Computed values

r2SCAN with HSE06 band edges run on alpha-As2BaZn2, point defect Zn_Ba finished: zero-phonon energy for hole capture at a centre of charge -1 = 0.60 eV, Franck–Condon shift for hole capture at charge -1 = 0.50 eV, average phonon energy ⟨ħω⟩ for hole trapping at a defect of charge -1 = 11 meV, lower bound on the Huang–Rhys factor S for hole capture in charge state -1 = 46.1, crossing-point barrier for nonradiative multiphonon hole capture by the center in charge state -1 = 0.00 eV